r²SCAN run on Pt3Pb on a 6H-SiC(0001) substrate finished: interface energy = -0.08 J/m²
r²SCAN run on MgLa on a Si(001) substrate finished: interface energy = -0.35 J/m²
r²SCAN run on TiSi on an AlAs(110) substrate finished: interface energy = 1.45 J/m²
r²SCAN run on AuIn2 on a 6H-SiC(000-1) substrate finished: interface energy = 1.96 J/m²
r²SCAN run on TiSe on a SiGe(001) substrate finished: interface energy = 0.87 J/m²
r²SCAN run on OsB2 on a GaN(000-1) substrate finished: interface energy = 2.11 J/m²
r²SCAN run on PdCu3 on a GaN(000-1) substrate finished: interface energy = 1.30 J/m²
r²SCAN run on Ru on a diamond(110) substrate finished: interface energy = 4.22 J/m²